Calculated properties

- CdZn3Hg2S5Se (#8), +3.6% biaxial strain in the (001) plane, other dimensions held: LDA E_strained − E_unstrained 27.23 meV atom⁻¹, mean in-plane stress (negative in compression) 5.112 GPa
- B3As2Sb (#119), +4.5% shear strain between [001] and [110]: r2SCAN E_strained − E_unstrained 12.82 meV atom⁻¹, shear component of the stress tensor 6.030 GPa
- Cu2ZnCdV2O8 (#12), +4.5% biaxial strain in the (001) plane: PBEsol E_strained − E_unstrained 21.44 meV atom⁻¹, mean in-plane stress (negative in compression) 6.599 GPa
- InAl3AsSb3 (Cm), +3% biaxial strain in the (001) plane: r2SCAN+D4 E_strained − E_unstrained 15.67 meV atom⁻¹, mean in-plane stress (negative in compression) 2.840 GPa
- orthorhombic tridymite (SiO2) (C2221), -1% biaxial strain in the (100) plane: PET-OMAD-S+D3(BJ) (machine-learned potential) E_strained − E_unstrained 0.793 meV atom⁻¹, mean in-plane stress (negative in compression) -0.892 GPa
- CaPS3 (#148), +4.5% uniaxial strain along [1-100]: PET-OMat-S+D3(BJ) (machine-learned potential) E_strained − E_unstrained 7.598 meV atom⁻¹, uniaxial stress σ (positive in tension) 2.411 GPa
- β-hafnium molybdate (#15), +3% uniaxial strain along [100]: r2SCAN E_strained − E_unstrained 3.549 meV atom⁻¹, uniaxial stress σ (positive in tension) 3.026 GPa
- Be3ZnS2Se2 (#160), -3% biaxial strain in the (0001) plane: TM E_strained − E_unstrained 17.89 meV atom⁻¹, mean in-plane stress (negative in compression) -6.006 GPa
- CsLaS2 (#166), -0.8% biaxial strain in the (11-20) plane: PET-OMat-S (machine-learned potential) E_strained − E_unstrained 0.943 meV atom⁻¹, mean in-plane stress (negative in compression) -0.583 GPa
- ordered Mg0.75Zn0.25O (#187), +0.75% biaxial strain in the (0001) plane: LDA E_strained − E_unstrained 0.983 meV atom⁻¹, mean in-plane stress (negative in compression) 1.958 GPa
- Nb2Mo5 (#139), -0.8% uniaxial strain along [110]: SevenNet-l3i5 (machine-learned potential) E_strained − E_unstrained 0.290 meV atom⁻¹, uniaxial stress σ (positive in tension) -0.708 GPa
- Zn5S3SeTe (#160), +3% biaxial strain in the (10-10) plane: r2SCAN+SOC E_strained − E_unstrained 14.68 meV atom⁻¹, mean in-plane stress (negative in compression) 3.481 GPa
- Ca3GaO (#221), -0.8% biaxial strain in the (001) plane: r2SCAN (remark: doubtful: the k-mesh, or the interpolation on it, may be too coarse) E_strained − E_unstrained 0.968 meV atom⁻¹, mean in-plane stress (negative in compression) -0.827 GPa
- K2Na2MgZn3P4 (#42), +3% uniaxial strain along [100]: LDA E_strained − E_unstrained 4.765 meV atom⁻¹, uniaxial stress σ (positive in tension) 2.455 GPa
- zinc telluride (#181), +2.4% biaxial strain in the (11-20) plane, other dimensions held: r2SCAN E_strained − E_unstrained 11.53 meV atom⁻¹, mean in-plane stress (negative in compression) 2.817 GPa
- magnesium sesquicarbide (#12), +3% biaxial strain in the (100) plane, other dimensions held: LDA E_strained − E_unstrained 13.78 meV atom⁻¹, mean in-plane stress (negative in compression) 6.601 GPa